Simulation summary

r2SCAN run on tetragonal Mn2Ni2SbSi in #122 finished: conventional cell volume (Z = 4) = 367.4 Å³
PBEsol run on tetragonal CsRbSe (cesium rubidium selenide) in #129 finished: cell volume (6 atoms) = 267.7 Å³
SG4 run on trigonal CsYBiH (cesium yttrium bismuth hydride) in #156 finished: volume of the unit cell (4 atoms) = 148.1 Å³
HSE06 run on tetragonal Sr2HgO3 (strontium mercury oxide) in #139 finished: unit-cell volume (Z = 2) = 195.2 Å³